DFT results

With r2SCAN, we obtain for Hf2CoGe [Amm2] an energy above hull of 46 meV/atom, a cohesive energy of 5.90 eV/atom, a states at Fermi level of 0.51 per eV per atom, an unenhanced Sommerfeld coefficient of 4.76 mJ/(mol K²), a density of 11.74 g/cm³ and a formation energy with spin-orbit coupling of -0.569 eV/atom.
With r²SCAN+rVV10, harmonic, we obtain for AgInSeS [I212121] a ratio of the lowest phonon gap's upper edge to its lower (1 if there is no gap) by r2SCAN of 1.18, a zero-point energy by r2SCAN of 27.5 meV per atom and a vibrational entropy at 298 K by r2SCAN of 165.2 J/(mol K).
With r²SCAN+U, harmonic, we obtain for 3R-LaCuO2 a ratio of the lowest phonon gap's upper edge to its lower (1 if there is no gap) by r2SCAN+U of 1.31, a zero-point energy by r2SCAN+U of 49.6 meV per atom and a vibrational entropy at 298 K by r2SCAN+U of 110.4 J/(mol K).
Calculations on amorphous Si62Mg38 oxynitride with 55% N with r²SCAN+rVV10 (remark: a learned potential made the glass) yield a vibrational entropy at 300 K of 1.55 k_B per atom and a zero-point energy of 97.8 meV/atom.
With r2SCAN, we obtain for Ca2Co2P2N [C2/m] an energy above hull of 163 meV/atom, a cohesive energy of 4.46 eV/atom, a states at Fermi level of 0.46 per eV per atom, an unenhanced Sommerfeld coefficient of 7.63 mJ/(mol K²) and a density of 4.24 g/cm³.
Calculations on SrVP [P4/nmm] with r²SCAN+rVV10 yield an energy above hull of 103 meV/atom, a cohesive energy of 4.41 eV/atom, a states at Fermi level of 0.20 per eV per atom, an unenhanced Sommerfeld coefficient of 1.41 mJ/(mol K²) and a density of 3.95 g/cm³.
Calculations on La2Au6In [P-3m1] with r2SCAN yield an energy above hull of 42 meV/atom, a cohesive energy of 4.12 eV/atom, a states at Fermi level of 0.46 per eV per atom, an unenhanced Sommerfeld coefficient of 9.81 mJ/(mol K²), a density of 12.82 g/cm³ and a formation energy with spin-orbit coupling of -0.702 eV/atom.
With r2SCAN, we obtain for Nd8CoGa3 [P63mc] an energy above hull of 0.0 meV/atom, a states at Fermi level of 0.25 per eV per atom, an unenhanced Sommerfeld coefficient of 7.2 mJ/(mol K²), a density of 7.10 g/cm³ and a net moment without 4f moments of 0.05 μB per formula unit.